C2H8N10 (P21/c); r²SCAN+rVV10; electron effective mass: 4.80 m_e
Hf2TeOH2Br2 (Pm); rev-vdW-DF2; electron effective mass: 0.75 m_e
LaGaO2S (P4mm); rVV10; electron effective mass: 0.19 m_e
NaSr3CoO6 (R-3c); r²SCAN+U; electron effective mass: 6.10 m_e
HgFrPo (Immm); r²SCAN+rVV10; electron effective mass: 0.11 m_e
InTlLi2I4 (P2/m); r²SCAN+rVV10 (remark: doubtful); electron effective mass: 0.38 m_e
Sc4S4TeSe (Imm2); mTASK (remark: doubtful); electron effective mass: 2.49 m_e
AgPO3 (silver metaphosphate) (P21/c); r²SCAN; electron effective mass: 0.52 m_e
C18H30Br2N6O8 (P-1); r²SCAN+rVV10; electron effective mass: 3.10 m_e
Sn2SiGeO8 (I-4m2); EV93; electron effective mass: 0.25 m_e
Ti2Ag2P2S11 (Pnma); r²SCAN+rVV10; electron effective mass: 1.50 m_e
Al5P2Sb3 (R3m); rMS-RPBEl; electron effective mass: 0.19 m_e
CaOCl (C2/m); GGA-PBEsol; electron effective mass: 1.83 m_e
CaKHF2 (P4/mmm); r²SCAN; electron effective mass: 0.88 m_e
NiSiSe3 (C2/m); r²SCAN+rVV10; electron effective mass: 0.59 m_e
UOI3 (C2/m); r²SCAN+rVV10; electron effective mass: 31.00 m_e
AgSrBaSb (F-43m); r²SCAN+rVV10; electron effective mass: 0.17 m_e
Li2K3I5 (Imm2); r²SCAN; electron effective mass: 0.35 m_e
BaGeS3 (P21/c); HSE06 with spin-orbit coupling where it matters, over all directions; electron effective mass: 0.97 m_e
PuCe2O6 (P-3m1); r²SCAN; electron effective mass: 8.00 m_e
SrTe3 (P4/mbm); GGA-PBEsol; electron effective mass: 0.15 m_e
Au3Cs3As2 (R-3m); r²SCAN+rVV10; electron effective mass: 0.55 m_e
Ag2BaSiSe2Te2 (Fmm2); r²SCAN; electron effective mass: 0.18 m_e
Ag2GeF6 (silver hexafluorogermanate) (P21/c); r²SCAN; electron effective mass: 0.54 m_e
Bi2Rb2CsBr9 (P-3m1); r²SCAN+rVV10; electron effective mass: 0.40 m_e
SnS2 (tin(IV) sulfide), nanosheet; rev-vdW-DF2; electron effective mass: 0.38 m_e
MgCd2Zn5Se8 (P3m1); AK13; electron effective mass: 0.22 m_e
SrNa2Se2 (P-3m1), (11-20) biaxial strain, ε = -2%; GGA-PBEsol; electron effective mass: 0.22 m_e
GeBi2Sb2Te7 (P3m1); rev-vdW-DF2 (remark: doubtful: the gap is so narrow that the bands may be inverted); electron effective mass: 0.11 m_e
ZnAs2O4 (zinc metaarsenite) (P42/mbc); r²SCAN; electron effective mass: 1.00 m_e
Al7PAs2Sb4 (R3m), at 6 GPa; r²SCAN+D4; electron effective mass: 0.34 m_e
CdInF3 (Pm-3m); vdW-DF-cx; electron effective mass: 0.56 m_e